cubic GeO₅Sr₃ in P4̄3m
functional: rigid-ion Morse (force field)
unit cell volume (9 atoms): 156.3 Å³

cubic AuHfZn₂ in F4̄3m
functional: TM
unit cell volume (16 atoms): 260.4 Å³
volume per atom: 16.27 Å³

tetragonal Al₃Co₂Mg in P4/mmm
functional: r2SCAN
unit cell volume: 82.07 Å³
number of formula units Z: 1
volume per atom: 13.68 Å³

hexagonal CIn₂Pb in P6₃/mmc
functional: HISS
unit cell volume: 162.9 Å³
number of formula units Z: 2
volume per atom: 20.36 Å³

orthorhombic BF₄Na
functional: HSEsol
unit cell volume (24 atoms): 283.7 Å³

Cs2KLuCl6 in Fm-3m
functional: r2SCAN
unit cell volume: 1363 Å³
number of formula units Z: 4

rhombohedral CHfNV in R3m
functional: r2SCAN
unit cell volume (hexagonal axes): 124.8 Å³
number of formula units Z: 3

monoclinic BaCuNaO₂ in P2/c
functional: r2SCAN
unit cell volume (Z = 2): 167.8 Å³

monoclinic AuBi₆Ni₂Pt in Pm
functional: HSE06
unit cell volume (Z = 1): 238.1 Å³
volume per atom: 23.81 Å³

tetragonal Cu₂S₄SnZn in I4̄
functional: r2SCAN
unit cell volume: 317.0 Å³
number of formula units Z: 2

monoclinic CrSi in P2₁/c
functional: r2SCAN
unit cell volume (8 atoms): 93.61 Å³
volume per atom: 11.70 Å³

CsK2BS3 in Pmmn
functional: r2SCAN+rVV10
unit cell volume (Z = 2): 426.9 Å³

orthorhombic BeSe₂Zn in Pmn2₁
functional: PBEsol
unit cell volume (Z = 2): 155.6 Å³

hexagonal AuCaP in P6₃/mmc
functional: PBEsol
unit cell volume (6 atoms): 121.6 Å³
volume per atom: 20.26 Å³

trigonal CHfTa in P3m1
functional: rev-vdW-DF2
unit cell volume (3 atoms): 44.43 Å³
volume per atom: 14.81 Å³

Ba2P2O7 in C2/m
functional: PBE
unit cell volume: 377.5 Å³
number of atoms in the cell: 22

monoclinic B₈O in Cm
functional: r2SCAN+rVV10
unit cell volume: 396.4 Å³
number of atoms in the cell: 54

rhombohedral Li₃LuO₃ in R3̄
functional: HSE06
unit cell volume (hexagonal axes): 440.6 Å³
number of formula units Z: 6

orthorhombic O₄TaV in Cmmm
functional: SevenNet-l3i5 (machine-learned potential)
unit cell volume (12 atoms): 138.4 Å³

monoclinic Mn₄O₈V in C2/m
functional: PBE+U
unit cell volume (26 atoms): 290.7 Å³

Zn2Cd2O3S in P4/mmm
functional: PBEsol
unit cell volume: 105.7 Å³
number of atoms in the cell: 8
volume per atom: 13.21 Å³

cubic Hg₄SeTe₃ in P4̄3m
functional: PET-MAD-S 1.6 (machine-learned potential)
unit cell volume: 272.8 Å³
number of formula units Z: 1
volume per atom: 34.10 Å³

trigonal CuILuSb in P3m1
functional: PET-OMat-S+D3(BJ) (machine-learned potential)
unit cell volume (4 atoms): 114.6 Å³

hexagonal MoS₂Se₂W in P6̄m2
functional: GFN1-xTB (tight binding)
remark: doubtful: it relaxed to a cell whose proportions differ from the given one's by over 8%
unit cell volume: 109.3 Å³
number of formula units Z: 1